Calculated properties

r2SCAN+U run on CaV₂O₉P₂ [Pnma] finished: shear modulus of elasticity = 52 GPa, Young's modulus = 132 GPa
r2SCAN run on Pb₂Sb₂O₇ [Ima2] finished: shear modulus of elasticity = 73.3 GPa, Young's modulus = 185 GPa, Poisson's ratio ν = 0.26, crystallographic density Dx = 8.24 g/cc, bulk modulus −V(∂P/∂V) = 126 GPa, universal anisotropy index A^U = 0.19
PBEsol run on YCo2Cu3 [Cmmm] finished: shear modulus of elasticity = 65 GPa, Young's modulus = 170 GPa
r2SCAN run on β-LaSc3(BO3)4 [R32] finished: shear modulus of elasticity = 47.3 GPa, Young's modulus = 129 GPa, Poisson's ratio ν = 0.37, crystallographic density Dx = 3.80 g/cc, bulk modulus −V(∂P/∂V) = 152 GPa, universal anisotropy index A^U = 3.0 [experiment: LaSc3(BO3)4 (phase not stated): density 3.8 g/cm³ (single crystal)]
r2SCAN run on TaMn₃ intermetallic [P3m1] finished: shear modulus of elasticity = 103 GPa, Young's modulus = 233 GPa
r2SCAN run on VPd₂Cu₂ intermetallic [C2/m] finished: shear modulus of elasticity = 65.0 GPa, Young's modulus = 173 GPa, Poisson's ratio ν = 0.33, crystallographic density Dx = 9.75 g/cc, bulk modulus −V(∂P/∂V) = 166 GPa, universal anisotropy index A^U = 1.2
r2SCAN run on ThAl₂La₆BaN₆ [Amm2] finished: shear modulus of elasticity = 43 GPa, Young's modulus = 110 GPa
r2SCAN run on K₃MoO₇P [C2/m] finished: shear modulus of elasticity = 20.0 GPa, Young's modulus = 51.3 GPa, Poisson's ratio ν = 0.28, crystallographic density Dx = 3.21 g/cc, bulk modulus −V(∂P/∂V) = 38.6 GPa, universal anisotropy index A^U = 0.85
r2SCAN run on ScAlO3 [R3m] finished: shear modulus of elasticity = 105 GPa, Young's modulus = 270 GPa [experiment: ScAlO3 (perovskite, Pnma): shear modulus 140 GPa (isotropic aggregate)]
r2SCAN+rVV10 run on Tl₂GeTe₅ [P4/mbm] finished: shear modulus of elasticity = 12.5 GPa, Young's modulus = 32.4 GPa, Poisson's ratio ν = 0.30, crystallographic density Dx = 7.19 g/cc, bulk modulus −V(∂P/∂V) = 26.0 GPa, universal anisotropy index A^U = 0.64 [experiment: density 7.34 g/cm³ (tetragonal, X-ray density)]
r2SCAN run on Sr₂YCu₃O₆ (strontium yttrium copper oxide) [P4/mmm] finished: shear modulus of elasticity = 49 GPa, Young's modulus = 130 GPa
r2SCAN run on Ta₂CAs [P6₃/mmc] finished: shear modulus of elasticity = 138 GPa, Young's modulus = 346 GPa, Poisson's ratio ν = 0.25, crystallographic density Dx = 13.1 g/cc, bulk modulus −V(∂P/∂V) = 231 GPa, universal anisotropy index A^U = 0.29
r2SCAN run on CrRh₇ intermetallic [Fm-3m] finished: shear modulus of elasticity = 152 GPa, Young's modulus = 382 GPa
r2SCAN run on Hf₄MnFe₃ intermetallic [P4/mmm] finished: shear modulus of elasticity = 73.5 GPa, Young's modulus = 184 GPa, Poisson's ratio ν = 0.25, crystallographic density Dx = 12.3 g/cc, bulk modulus −V(∂P/∂V) = 124 GPa, universal anisotropy index A^U = 0.11
r2SCAN run on AgReF₆ (silver rhenium fluoride) [R-3] finished: shear modulus of elasticity = 5 GPa, Young's modulus = 13 GPa
r2SCAN run on Ti₃Mn₂Rh intermetallic [P-3m1] finished: shear modulus of elasticity = 78 GPa, Young's modulus = 202 GPa